Simulation summary

- yttrium cobalt phosphide YCoP2 [I-4m2]: PET-OMat-S (machine-learned potential) unit cell volume (8 atoms) 132.1 Å³
- hafnium zirconium carbide HfZrC2 [P4/mmm]: PBE unit cell volume (4 atoms) 51.24 Å³